monoclinic Ta₆Ru₆AsTe₂₃ (Cm, No. 8), (1 0 0) slab, slab: large / RPBE / RPBE adsorption energy of CO: -0.01 eV